Within GGA-PBEsol, Rb2GeBr2I2 (I4/mmm) is found to have a conventional cell volume of 534.0 Å³ and a number of formula units Z of 2.